DFT results

- antiperovskite SnSr3O [Pm-3m, cubic]: PBEsol unit cell volume (5 atoms) 132.0 Å³
- Hf2IBr3 [Cm]: r²SCAN+rVV10 unit cell volume (12 atoms) 324.2 Å³
- CrBaS3 [P212121, orthorhombic]: r2SCAN cell volume V (Z = 4) 544.4 Å³
- La2OSe2 [Ibam]: r2SCAN volume of the conventional unit cell 490.0 Å³, number of formula units Z 4
- Sc4Ir3Hg3 [P4/mmm]: r2SCAN unit cell volume (Z = 1) 188.9 Å³
- ZrAlTe [P4/nmm, tetragonal]: MACE-MPA-0 (machine-learned potential) (remark: doubtful: it relaxed to a cell whose proportions differ from the given one's by over 8%) unit cell volume 132.5 Å³, number of atoms in the cell 6, volume per atom 22.08 Å³
- AlAg2Sr [Pnma, orthorhombic]: r2SCAN cell volume 367.7 Å³, number of atoms in the cell 16
- AlGaIn2N4 [P3m1, trigonal]: CHGNet 0.3.0 (machine-learned potential) unit cell volume (8 atoms) 108.2 Å³
- ThS [Fm-3m]: r²SCAN+rVV10 conventional cell volume 185.7 Å³, number of atoms in the cell 8, volume per atom 23.21 Å³
- VFe2AgO6 [Fdd2, orthorhombic]: PBE volume of the unit cell (Z = 8) 1325 Å³
- Al5P2AsN2 [I-4m2]: LDA cell volume V 313.1 Å³, number of atoms in the cell 20
- HfNbInC [P-3m1]: r2SCAN volume of the conventional unit cell 133.4 Å³, number of atoms in the cell 8
- HgPCl [R3m]: PBE+D3(BJ) conventional cell volume (hexagonal axes, Z = 3) 245.7 Å³, volume per atom 27.30 Å³
- HfCl3Br [Pmn21, orthorhombic]: optB88-vdW cell volume 304.8 Å³, number of formula units Z 2
- MnSiO4 [I41md, tetragonal]: r2SCAN unit-cell volume 203.5 Å³, number of atoms in the cell 24
- Ir4FeZr [I4/mmm, tetragonal]: r2SCAN cell volume V (Z = 4) 354.2 Å³
- WOCl4 [I4, tetragonal]: B3LYP (remark: it relaxed far from the starting structure) volume of the unit cell 565.8 Å³, number of atoms in the cell 12
- Sn3N4 [I-43d, cubic]: r2SCAN unit cell volume 416.5 Å³, number of atoms in the cell 28
- AlGaAs2 [P3m1, trigonal]: r2SCAN cell volume (4 atoms) 91.72 Å³
- AlGa2As3 [I-4m2, tetragonal]: PBEsol cell volume 273.5 Å³, number of formula units Z 2, volume per atom 22.79 Å³
- Zn3Li [R32, rhombohedral]: r2SCAN volume of the conventional unit cell (hexagonal axes, 24 atoms) 348.5 Å³
- AlCuIBr3 [P1, triclinic]: r²SCAN+rVV10 unit cell volume 179.7 Å³, number of formula units Z 1
- HgCdAg2As2S6 [P1, triclinic]: PBEsol volume of the unit cell (12 atoms) 257.4 Å³, volume per atom 21.45 Å³
- Hf4ZrC5 [R-3m]: PBE unit cell volume (hexagonal axes) 379.4 Å³, number of formula units Z 3
- PdGeSb2S6 [P-1, triclinic]: r²SCAN+rVV10 volume of the conventional unit cell 1017 Å³, number of formula units Z 4
- IrYSb [Pnma, orthorhombic]: r2SCAN unit cell volume 254.5 Å³, number of formula units Z 4, volume per atom 21.21 Å³
- chalcopyrite CdSiAs2: PBEsol unit-cell volume 378.5 Å³, number of formula units Z 4, volume per atom 23.66 Å³
- NbScO4 [C2/m, monoclinic]: r²SCAN+D3(BJ) cell volume (Z = 4) 326.7 Å³
- Pb2Zr5B8 [P-6m2, hexagonal]: r2SCAN conventional cell volume (15 atoms) 200.9 Å³
- Sr2FeN2 [I4/mmm]: PBE conventional cell volume (Z = 2) 186.8 Å³
- Cu3Ni3Ti2 [R32, rhombohedral]: AM05 volume of the conventional unit cell (hexagonal axes, Z = 3) 286.8 Å³
- In3N2P [P3m1, trigonal]: PBE unit-cell volume 114.5 Å³, number of atoms in the cell 6